Calculated properties

NbTe4 in No. 124 / r2SCAN+DMFT at 600 K with a fixed double counting / magnetic ions' share of the states at the poorer edge of the gap by DMFT, taken as 0 if there is no gap or a wide band sets it 0.00 %
MnAl3 in No. 139 / PBEsol+DMFT at 600 K with a fixed double counting / magnetic ions' share of the states at the poorer edge of the gap by DMFT, taken as 0 if there is no gap or a wide band sets it 0.00 %
ScTi3CoPd11 in No. 38, double counting: fixed, bands: pbesol, kelvin: 600 / PBEsol+DMFT at 600 K with a fixed double counting / magnetic ions' share of the states at the poorer edge of the gap by DMFT, taken as 0 if there is no gap or a wide band sets it 0.00 %
Zr2VMn3 in P63/mmc, double counting: fixed, bands: r2scan, kelvin: 600 / r2SCAN+DMFT at 600 K with a fixed double counting / magnetic ions' share of the states at the poorer edge of the gap by DMFT, taken as 0 if there is no gap or a wide band sets it 0.00 %
Mn2CoGa in No. 44 / r2SCAN+DMFT at 600 K with a fixed double counting / magnetic ions' share of the states at the poorer edge of the gap by DMFT, taken as 0 if there is no gap or a wide band sets it 0.00 % / mean lasting moment of the Mn atoms by DMFT 2.96 μB
CaYTiNbO6 in No. 9, double counting: following, bands: pbesol, kelvin: 600 / PBEsol+DMFT at 600 K / magnetic ions' share of the states at the poorer edge of the gap by DMFT, taken as 0 if there is no gap or a wide band sets it 0.00 %
orthorhombic NaMnO2 / PBEsol+DMFT at 600 K / magnetic ions' share of the states at the poorer edge of the gap by DMFT, taken as 0 if there is no gap or a wide band sets it 67 %
MgFePt6 in No. 123 / PBEsol+DMFT at 600 K with a fixed double counting / magnetic ions' share of the states at the poorer edge of the gap by DMFT, taken as 0 if there is no gap or a wide band sets it 0.00 %
V4AlC3 MAX phase / PBEsol+DMFT at 600 K with a fixed double counting / magnetic ions' share of the states at the poorer edge of the gap by DMFT, taken as 0 if there is no gap or a wide band sets it 0.00 %
Hf6Rh7Al16 in No. 225 / PBEsol+DMFT at 600 K with a fixed double counting / magnetic ions' share of the states at the poorer edge of the gap by DMFT, taken as 0 if there is no gap or a wide band sets it 0.00 %
TbMo2Fe10 in No. 71, double counting: fixed, kelvin: 600 / PBEsol+DMFT at 600 K with a fixed double counting (remark: 4f levels left out) / magnetic ions' share of the states at the poorer edge of the gap by DMFT, taken as 0 if there is no gap or a wide band sets it 0.00 %
TiW3Mn4 in No. 115, double counting: fixed, bands: r2scan, kelvin: 600 / r2SCAN+DMFT at 600 K with a fixed double counting / magnetic ions' share of the states at the poorer edge of the gap by DMFT, taken as 0 if there is no gap or a wide band sets it 0.00 %
BaFeZnP2 in P4/nmm, double counting: fixed, kelvin: 600 / PBEsol+DMFT at 600 K with a fixed double counting / magnetic ions' share of the states at the poorer edge of the gap by DMFT, taken as 0 if there is no gap or a wide band sets it 0.00 %
VCoPd in No. 107 / PBEsol+DMFT at 600 K with a fixed double counting / magnetic ions' share of the states at the poorer edge of the gap by DMFT, taken as 0 if there is no gap or a wide band sets it 0.00 %
Mn2CoPb in No. 44 / PBEsol+DMFT at 600 K with a fixed double counting / magnetic ions' share of the states at the poorer edge of the gap by DMFT, taken as 0 if there is no gap or a wide band sets it 0.00 % / mean lasting moment of the Mn atoms by DMFT 3.53 μB
MnPd4Te in No. 139, double counting: fixed, bands: r2scan, kelvin: 600 / r2SCAN+DMFT at 600 K with a fixed double counting / magnetic ions' share of the states at the poorer edge of the gap by DMFT, taken as 0 if there is no gap or a wide band sets it 0.00 % / mean lasting moment of the Mn atoms by DMFT 4.10 μB
Ti3Nb2Mn6Zn in No. 2, double counting: fixed, bands: r2scan, kelvin: 600 / r2SCAN+DMFT at 600 K with a fixed double counting / magnetic ions' share of the states at the poorer edge of the gap by DMFT, taken as 0 if there is no gap or a wide band sets it 0.00 %
TbCuO3 in No. 62, u: 13.0, double counting: following, kelvin: 600 / r2SCAN+DMFT at 600 K with U = 13 eV (remark: 4f levels left out) / magnetic ions' share of the states at the poorer edge of the gap by DMFT, taken as 0 if there is no gap or a wide band sets it 0.00 %
Mg15Ni7Al8O15 in P4/mmm, double counting: following, bands: pbesol, kelvin: 600 / PBEsol+DMFT at 600 K / magnetic ions' share of the states at the poorer edge of the gap by DMFT, taken as 0 if there is no gap or a wide band sets it 0.00 %
NbVFeAl5 in I4mm, double counting: fixed, bands: pbesol, kelvin: 600 / PBEsol+DMFT at 600 K with a fixed double counting / magnetic ions' share of the states at the poorer edge of the gap by DMFT, taken as 0 if there is no gap or a wide band sets it 0.00 %
La3CoSi2 in No. 62 / r2SCAN+DMFT at 600 K with a fixed double counting / magnetic ions' share of the states at the poorer edge of the gap by DMFT, taken as 0 if there is no gap or a wide band sets it 0.00 %
cubic perovskite BaNbO3 in No. 221, j: 0.1, double counting: following, bands: pbesol, kelvin: 600 / PBEsol+DMFT at 600 K with J = 0.1 eV / magnetic ions' share of the states at the poorer edge of the gap by DMFT, taken as 0 if there is no gap or a wide band sets it 0.00 %
Fe2P in No. 189 / r2SCAN+DMFT at 600 K with a fixed double counting / magnetic ions' share of the states at the poorer edge of the gap by DMFT, taken as 0 if there is no gap or a wide band sets it 0.00 % / mean lasting moment of the Fe atoms by DMFT 0.64 μB
Fe7Ni3 in No. 12 / PBEsol+DMFT at 600 K with a fixed double counting / magnetic ions' share of the states at the poorer edge of the gap by DMFT, taken as 0 if there is no gap or a wide band sets it 0.00 %